Task: estimate the DFT-r2SCAN result for Sr2RuTaO6 (Fm-3m).
Answer: mean atomic spin moment of ruthenium including its induced spin density 1 Bohr magnetons

Q: What does r2SCAN+U+rVV10 give for monoclinic Tl$_2$MnBr$_4$ (P2$_1$/m)?
A: The mean atomic spin moment of manganese including its induced spin density is 5 Bohr magnetons.

Q: What does DFT-r2SCAN give for orthorhombic SrRh (Pnma)?
A: The mean atomic spin moment of rhodium including its induced spin density is 0.22 Bohr magnetons.

Task: estimate the DFT-r2SCAN result for trigonal NaLiTcF$_6$ (P-31c).
Answer: mean atomic spin moment of technetium including its induced spin density 3 Bohr magnetons

Task: estimate the r2SCAN+U result for orthorhombic EuPdTl$_2$ (Cmcm).
Answer: mean atomic spin moment of europium including its induced spin density 7.21 Bohr magnetons

Task: estimate the r2SCAN+U result for triclinic SrCuW$_2$O$_8$ (P-1).
Answer: mean atomic spin moment of copper including its induced spin density 1 Bohr magnetons

Task: estimate the r2SCAN+U+rVV10 result for trigonal TlCrSnCl$_6$ (P312).
Answer: mean atomic spin moment of chromium including its induced spin density 3 Bohr magnetons

Q: What does DFT-r2SCAN give for GaMoSbO6 (P42nm)?
A: The mean atomic spin moment of molybdenum including its induced spin density is 2 Bohr magnetons.

Q: What does DFT-r2SCAN give for monoclinic Ca$_2$RhF$_8$ (C2/m)?
A: The mean atomic spin moment of rhodium including its induced spin density is 1 Bohr magnetons.

Q: What does r2SCAN+rVV10 give for C₂₂H₁₈CuEr₂N₂O₁₈ (P-1, triclinic)?
A: The mean atomic spin moment of copper including its induced spin density is 1 Bohr magnetons.

Task: estimate the r2SCAN+U result for monoclinic Na$_3$Mg$_2$FeO$_6$ (C2/m).
Answer: mean atomic spin moment of iron including its induced spin density 3 Bohr magnetons

Task: estimate the r2SCAN+U+rVV10 result for triclinic PbMnSn$_2$Cl$_8$ (P-1).
Answer: mean atomic spin moment of manganese including its induced spin density 5 Bohr magnetons

Task: estimate the r2SCAN+U result for CoP4O11 (P21/c).
Answer: mean atomic spin moment of cobalt including its induced spin density 3 Bohr magnetons

Q: What does r2SCAN+U give for NaYNiWO6 (P21)?
A: The mean atomic spin moment of nickel including its induced spin density is 2 Bohr magnetons.

Task: estimate the DFT-r2SCAN result for Sr2CoPdAs4 (Amm2) (remark: The state that began with all its spins parallel has moments of quite other sizes, and lies 40 meV per spin above this order in r2SCAN, which is far more than in the model. So its spins don't follow the model, and none of these values can be relied on).
Answer: mean atomic spin moment of cobalt including its induced spin density 1.21 Bohr magnetons

Q: What does DFT-r2SCAN give for orthorhombic NiMn$_2$O$_4$ (Imma)?
A: The mean atomic spin moment of nickel including its induced spin density is 1.89 Bohr magnetons.